Calculated properties

Q: What does r2SCAN+rVV10 and r2SCAN give for BiSbF8 (P2_1/m, No. 11)?
A: The electron Frohlich coupling is 5.31, the electron polaron binding is 225 meV, the hole Frohlich coupling is 13.0 and the mean longitudinal polar phonon is 39 meV.

Q: What does HSE06 hybrid DFT give for NiCo2O6 (Cmce, No. 64)?
A: The calculated least direct gap is 2.37 eV.